{"formula": "tetragonal C41Si39", "sg": "P-4, #81", "xc": "hybrid DFT (HSE06)", "net moment per formula unit [μB]": 0.00}
{"formula": "monoclinic In2S2Se", "sg": "Cc, #9", "xc": "r²SCAN+rVV10", "total magnetic moment [μB per formula unit]": 0.00}
{"formula": "rhombohedral CuFN", "sg": "R-3m, #166", "xc": "r²SCAN+D4", "total spin moment [μB/formula unit]": 0.00}
{"formula": "orthorhombic S4V3", "sg": "Pnnm, #58", "xc": "DFT (r2SCAN)", "magnetic moment [μB/formula unit]": 0.00}
{"formula": "PbO2", "sg": "Pnma", "xc": "hybrid DFT (HSE06)", "total magnetic moment per formula unit [μB]": 0.00}
{"formula": "orthorhombic Ca3Ga5Zn6", "sg": "Imm2, #44", "xc": "DFT (r2SCAN)", "magnetic moment per formula unit [μB]": 0.00}
{"formula": "trigonal N3SrZr2", "sg": "P-3m1, #164", "xc": "DFT (PBEsol)", "total magnetic moment per formula unit [μB]": 0.00}
{"formula": "orthorhombic Co3GaHf3In2Ni3", "sg": "Imm2, #44", "xc": "DFT (LDA)", "total spin moment [μB per formula unit]": 0.00}
{"formula": "monoclinic B2Ca3Li4O8", "sg": "C2/m, #12", "xc": "DFT (r2SCAN)", "total magnetic moment per formula unit [μB]": 0.00}
{"formula": "rhombohedral C7Hf8N8Ti8", "sg": "R-3m, #166", "xc": "DFT (PBEsol)", "net magnetic moment [μB/formula unit]": 0.00}
{"formula": "cubic CdInMgY", "sg": "F-43m, #216", "xc": "DFT (PBEsol)", "magnetic moment [μB/formula unit]": 0.00}
{"formula": "monoclinic SSeV", "sg": "P2_1/m, #11", "xc": "DFT (r2SCAN)", "magnetic moment [μB per formula unit]": 1.10}